With r²SCAN+U, we obtain for Sr3Fe2O5 (Cmmm) a formation energy of -2.39 eV atom⁻¹.

Experimentally, NiSb2 (ε, Pnnm) has a formation enthalpy of -74.1 kJ/mol. Calculations on NiSb2 (nickel diantimonide) (Fm-3m) with DFT-HSE06 yield a formation energy of -0.06 eV atom⁻¹.

With DFT-r2SCAN, we obtain for La3Zn2Ga3 (Cmcm) a formation energy of -0.62 eV atom⁻¹.

Calculations on RuBi4I2 (I4/m) with rev-vdW-DF2 yield a formation energy of -0.30 eV atom⁻¹.

With DFT (LDA), we obtain for C7H4Br2O (P21) (remark: doubtful: it includes the strain energy of another functional's geometry) a formation energy of -0.12 eV atom⁻¹.

With DFT-r2SCAN, we obtain for MgHf2Ag (P4mm) a formation energy of -0.10 eV atom⁻¹.

With LAK, we obtain for MgBeSbH (P3m1) a formation energy of 0.02 eV atom⁻¹.

With PET-OMAD-S (machine-learned potential), we obtain for KAuH2S2 (Pm) a formation energy of -0.37 eV atom⁻¹.

Calculations on ZnNiSnO4 (Imma) with r²SCAN+U yield a formation energy of -1.70 eV atom⁻¹.

Calculations on Cs2GeCl4 (I4/mmm) with r²SCAN+rVV10 yield a formation energy of -1.79 eV atom⁻¹.

With PET-OMat-S+D3(BJ) (machine-learned potential), we obtain for LuAlBr4Cl2 (C2) a formation energy of -1.91 eV atom⁻¹.

With revTPSS, we obtain for PdNiInSn (F-43m) (remark: doubtful: it includes the strain energy of another functional's geometry) a formation energy of -0.32 eV atom⁻¹.

Calculations on K3TlPo2 (Ibam) with r²SCAN+rVV10 yield a formation energy of -0.84 eV atom⁻¹.

Calculations on LaAg3Sb2 (P2/c) with r²SCAN+rVV10 yield a formation energy of -0.50 eV atom⁻¹.

Calculations on VSn2PtTe8 (P-3m1) with rev-vdW-DF2 yield a formation energy of -0.19 eV atom⁻¹.

With PET-MAD-S 1.6 (machine-learned potential), we obtain for BaMg2AsBi (P3m1) a formation energy of -0.96 eV atom⁻¹.